Simulation summary

- chalcopyrite AgAlSe₂: optB86b-vdW unit cell volume (Z = 4) 394.9 Å³
- Al1 Cu1 Ta1 (Imma): HSEsol unit cell volume (12 atoms) 169.6 Å³
- Na2UCl6 (P42/mnm): r²SCAN+U unit cell volume 516.4 Å³, number of atoms in the cell 18
- rutile-type RuO₂: optB88-vdW unit cell volume 64.39 Å³, number of atoms in the cell 6, volume per atom 10.73 Å³
- Al1 As3 Ga2 (Cm): WC unit cell volume (24 atoms) 557.8 Å³
- Cs5 Cu1 Sb2 (R3̄m): r²SCAN unit cell volume (hexagonal axes, Z = 3) 1074 Å³
- Ti5AgGa3 (P63/mcm): r²SCAN unit cell volume (18 atoms) 290.5 Å³
- Na1 Sb1 Sn1 (P6₃mc): r²SCAN unit cell volume 191.4 Å³, number of atoms in the cell 6, volume per atom 31.90 Å³
- Rb (Im3̄m): r²SCAN0 unit cell volume (2 atoms) 191.9 Å³
- rhombohedral GeTe: PBE unit cell volume (hexagonal axes, Z = 3) 172.4 Å³
- Fe12 Mn2 Nd2 Ti3 (R3̄m): PBE unit cell volume (hexagonal axes, 57 atoms) 832.8 Å³
- YScGaAl3N6 (C2): PET-MAD-S 1.6 (machine-learned potential) unit cell volume 240.3 Å³, number of atoms in the cell 24
- Bi3 In4 Sb1 (P4̄3m): r²SCAN unit cell volume 301.6 Å³, number of formula units Z 1, volume per atom 37.71 Å³
- O4 Sn1 Sr2 (Cmce): SevenNet-l3i5 (machine-learned potential) unit cell volume 431.5 Å³, number of formula units Z 4, volume per atom 15.41 Å³
- In2 Se5 (Cc): HSE06+D3 unit cell volume (Z = 4) 804.3 Å³
- CaNi3Si7 (R-3c): PBE unit cell volume (hexagonal axes) 920.7 Å³, number of atoms in the cell 66, volume per atom 13.95 Å³
- La1 Si3 Sn3 (P3̄): r²SCAN unit cell volume 683.2 Å³, number of atoms in the cell 28
- Cd1 O3 Zn2 (Cmc2₁): r²SCAN unit cell volume (Z = 4) 314.4 Å³
- In3 Mn1 Ni2 (P4/mmm): PBEsol unit cell volume (Z = 1) 92.90 Å³
- Y3CuSnSe7 (P63): PET-OMAD-S (machine-learned potential) unit cell volume (24 atoms) 556.6 Å³
- Ag2AlCrO4 (R-3m): r²SCAN unit cell volume (hexagonal axes, Z = 3) 274.3 Å³, volume per atom 11.43 Å³
- Cd1 Sn4 Te5 (I4/mmm): PBEsol unit cell volume (20 atoms) 604.8 Å³
- Ni1 Si1 (Pmmn): PET-OMat-S (machine-learned potential) unit cell volume (4 atoms) 46.26 Å³
- Mn1 Pd3 Pt3 (R3̄): r²SCAN unit cell volume (hexagonal axes) 630.0 Å³, number of atoms in the cell 42
- Cs1 Nb1 Te4 Tl2 (I4̄2m): AM05 unit cell volume 637.8 Å³, number of formula units Z 2
- WAlB MAB phase: PBEsol unit cell volume (Z = 4) 138.0 Å³
- Ba1 Ca2 F2 Ge1 (P3̄m1): r²SCAN unit cell volume (6 atoms) 154.4 Å³
- S1 Zn1 (P6₃/mmc): r²SCAN unit cell volume (Z = 2) 65.65 Å³, volume per atom 16.41 Å³
- Hf1 Si4 Zr7 (Amm2): PET-MAD-S 1.6 (machine-learned potential) unit cell volume 466.8 Å³, number of atoms in the cell 24, volume per atom 19.45 Å³
- Br1 Cl2 Cs1 Sn1 (P4/mmm): PET-OMAD-S (machine-learned potential) unit cell volume 174.8 Å³, number of atoms in the cell 5
- Mo1 S1 Se1 (Cm): PET-MAD-S 1.6+D3(BJ) (machine-learned potential) unit cell volume (24 atoms) 464.1 Å³
- Ag1 Au3 Bi2 In2 (Pmmm): PBEsol unit cell volume (Z = 1) 173.1 Å³, volume per atom 21.64 Å³